Simulation summary

crystal & space group & theory & result \\
\hline
Co7Pt & Fm-3m & DFT (r2SCAN) & Co 3d partial density of states at the Fermi level per eV per Co atom 0.77; Pt 5d partial density of states at the Fermi level per eV per Pt atom 0.28 \\
Al2 La2 Sc1 & P4/mbm & DFT (r2SCAN) & La 5d partial density of states at the Fermi level per eV per La atom 1.05; La 4f partial density of states at the Fermi level per eV per La atom 0.099; Sc 3d partial density of states at the Fermi level per eV per Sc atom 0.99; Al 3p partial density of states at the Fermi level per eV per Al atom 0.91 \\